r²SCAN predicts that Cu2Zn(SO3)2·2H2O [P21/c] has a calculated energy gap of 4.05 eV.
r2SCAN+rVV10 gives the (105) surface of CaNi2As2 [I4/mmm] (no spin) a work function φ of 3.55 eV.